crystal & space group & case & functional & remark & result \\
\hline
ZnFeGeO$_{4}$ & P4$_{1}$22 & - & r2SCAN+U & - & number of electrons in occupied 3d states per Zn atom 9.9; band center ε_3d − E$_{VBM}$ of occupied Zn states -6.04 eV; number of electrons in occupied 3d states per Fe atom 6.2; band center ε_3d − E$_{VBM}$ of occupied Fe states -3.20 eV; number of electrons in occupied 4s states per Ge atom 0.6; band center ε_4s − E$_{VBM}$ of occupied Ge states -9.36 eV \\
gamma′-TaCo$_{3}$ & - & - & HSE06 & - & density of states within about 0.4 eV of the Fermi energy 0.383 states/eV per atom \\
Ca$_{2}$YTe$_{3}$ & Immm & - & r2SCAN+rVV10 & - & elastic modulus c$_{11}$ 86.9 GPa; elastic modulus c$_{12}$ 13.6 GPa; elastic modulus c$_{13}$ 48.0 GPa; elastic modulus c$_{22}$ 126 GPa; elastic modulus c$_{23}$ 13.6 GPa; elastic modulus c$_{33}$ 87.2 GPa \\
tetragonal HfSiS(001) on a spinel MgIn$_{2}$S$_{4}$(100) substrate & - & - & r2SCAN+rVV10 & this method failed a lab check: work of separation & work of separation (WoS) 0.30 J/m2 \\
EuV2O6(IO3) & Pbcm & - & r2SCAN & - & electron effective mass along c 24 m_0 \\
La$_{4}$MgTi$_{3}$O$_{12}$ & P-1 & - & r2SCAN+U & - & heat of formation -3.59 eV per atom \\
NiInSe$_{2}$ & Cc & - & r2SCAN & - & plasma frequency ω$_{p}$ 0.60 eV; square root of the mean-square Fermi velocity 1.56 ×10⁵ m/s; figure of merit ρ$_{0λ}$ 259 ×10⁻¹⁶ Ω m²; minimum plasma frequency 0.52 eV; maximum Drude plasma frequency 0.68 eV; ρ$_{0λ}$ along the best axis 223 ×10⁻¹⁶ Ω m² \\
Mo$_{2}$P$_{3}$ & C2/m & - & r2SCAN & - & interband ε$_{2}$ at 3 eV 15; interband ε$_{2}$ at 5 eV 16 \\
Pt$_{5}$CuZn$_{6}$ & P2/m & - & r2SCAN & - & interband ε$_{2}$ at 0.5 eV 65; interband ε$_{2}$ at 0.75 eV 28; interband ε$_{2}$ at 1 eV 21; interband ε$_{2}$ at 1.25 eV 18; interband ε$_{2}$ at 1.5 eV 16; interband ε$_{2}$ at 2 eV 13 \\
Rb2VSe2S & C2/m & - & r2SCAN+rVV10 & - & splitting of the top two valence bands 0.94 eV \\
F-43m BAs(110) on F-43m ScAuSn(110) & - & - & r2SCAN+rVV10 & - & work of separation (WoS) 1.64 J/m2; minimum atom–atom distance between film and substrate 2.36 Å; potential step due to the interface dipole 0.654 eV \\
HfIr & P2$_{1}$/m & - & r2SCAN & - & interband ε$_{2}$ at 3 eV 17; interband ε$_{2}$ at 5 eV 16 \\
PrIrIn$_{5}$ & P4/mmm & - & r2SCAN & - & number of electrons in occupied 5d states per Pr atom 2.6; band center ε_5d − E$_{F}$ of occupied Pr states -2.45 eV; number of electrons in occupied 5d states per Ir atom 8.2; band center ε_5d − E$_{F}$ of occupied Ir states -2.69 eV; number of electrons in occupied 5s states per In atom 1.1; band center ε_5s − E$_{F}$ of occupied In states -5.86 eV \\
HfCo$_{4}$Rh & F-43m & - & r2SCAN & - & m(Hf) -0.31 μ_B; m(Co) 1.85 μ_B; m(Rh) 0.71 μ_B \\
Sr$_{2}$PtO$_{4}$ & Pbam & - & r2SCAN & - & hole effective mass along [010] 1.5 m_0; hole mass parallel to the c-axis 2.0 m_0; effective hole mass parallel to a 4.3 m_0 \\
RbAuUSe3 & Cmcm & - & r2SCAN+rVV10 & - & band center ε_5f − E$_{VBM}$ of occupied U states -0.68 eV; number of electrons in occupied 4p states per Se atom 4.6; band center ε_4p − E$_{VBM}$ of occupied Se states -2.80 eV \\
Ru$_{2}$Nb$_{3}$O$_{10}$(1 0 2) surface & P4$_{2}$/mnm & - & r2SCAN & - & vacuum work function 5.67 eV \\
spinel ZnSc$_{2}$Se$_{4}$ & - & 300 K & r2SCAN & - & phonon frequency at which cumulative κ$_{lat}$ reaches 50% of the total 43 cm^-1; phonon frequency at which cumulative κ$_{lat}$ reaches 90% of the total 108 cm^-1 \\
Au$_{3}$SnP$_{7}$ & P2$_{1}$/m & $\mathrm{S_{P}}$ center, defect at 4f (0.28, 0.09, 0.2), synthesis conditions under which it forms most readily & r2SCAN with HSE06 band edges & - & defect formation enthalpy with the Fermi energy at midgap 1.40 eV \\
cubic rubidium lead trichloride & - & - & HSE06 + spin-orbit coupling & - & 900 K intrinsic carrier concentration 2e+15 per cm³ \\
TaMo$_{3}$B$_{2}$C$_{2}$ & Amm2 & - & r2SCAN & - & unscreened intraband plasma energy 4.01 eV; lowest bare plasma energy over all polarisations 2.58 eV; solar absorptance of an opaque sample 42 %; fraction of daylight transmitted by a 10-nm-thick film 14 %; hyperbolic spectral bandwidth Δ(ħω) 0.00 eV; average imaginary part of the interband relative permittivity (800–2500 nm) 36 \\
Ag5BrI4 & I4/mmm & +2% biaxial strain in the (110) plane & optB88-vdW & - & strain-induced change in total energy 3.860 meV per atom; avg. in-plane stress (+ = tension) 1.074 GPa \\
Sc3Ti3FeBi2 & P-62m & - & TPSS & - & magnetic moment per atom 0.30 μB/atom \\
cubic BAs(110) on a GaSe(0001) [P6$_{3}$/mmc] substrate & - & - & r2SCAN+rVV10 & - & work of separation (WoS) 0.260 J/m2; minimum atom–atom distance between film and substrate 3.65 Å; potential step due to the interface dipole 0.0486 eV \\